DFT results

[OFR2] antiperovskite Ca3SnO, -0.75% biaxial strain in the (110) plane: strain energy = 1.595 meV per atom, average in-plane stress (tensile positive) = -1.154 GPa
[r2SCAN+D3(BJ)] Li2HfCl6 in R-3, -3% uniaxial strain along [11-20]: strain energy = 3.161 meV per atom, longitudinal stress in uniaxial tension (+) or compression (−) = -1.553 GPa
[rigid-ion Morse (force field)] ZnSiO3 in R32, -1.5% biaxial strain in the (0001) plane, other dimensions held: strain energy = 7.077 meV per atom, average in-plane stress (tensile positive) = -8.786 GPa
[PBEsol] CuAlSnSe4 in I-4, +1% biaxial strain in the (001) plane: strain energy = 0.779 meV per atom, average in-plane stress (tensile positive) = 0.505 GPa
[LDA] ordered Mg0.25Hg0.25Zn0.5S in R3m, +1.2% biaxial strain in the (0001) plane: strain energy = 2.306 meV per atom, average in-plane stress (tensile positive) = 1.456 GPa
[HISS] 4H hexagonal Ag, -2.4% uniaxial strain along [11-20] (remark: doubtful): strain energy = 2.321 meV per atom
[r²SCAN] ZnSiSb2 in I-42d, -0.5% biaxial strain in the (100) plane: strain energy = 0.404 meV per atom, average in-plane stress (tensile positive) = -0.477 GPa
[PBEsol] Sc2ZnSnO6 in R3, -1% uniaxial strain along [0001]: strain energy = 0.633 meV per atom, longitudinal stress in uniaxial tension (+) or compression (−) = -1.747 GPa
[PET-OMAD-S (machine-learned potential)] Ti2NbCo4Ge4 in Immm, +1.5% biaxial strain in the (010) plane: strain energy = 5.954 meV per atom, average in-plane stress (tensile positive) = 4.595 GPa
[r²SCAN] monoclinic BaBiO3 in C2/m, +5.4% shear strain between [010] and [100]: strain energy = 5.657 meV per atom, stress in shear = 2.284 GPa
[LDA] cinnabar (HgS) in P3221, +0.8% biaxial strain in the (11-20) plane: strain energy = 0.590 meV per atom, average in-plane stress (tensile positive) = 0.522 GPa
[PET-OMAD-S (machine-learned potential)] AgCd2GaTe4 in I-42m, +0.5% biaxial strain in the (001) plane: strain energy = 0.230 meV per atom, average in-plane stress (tensile positive) = 0.227 GPa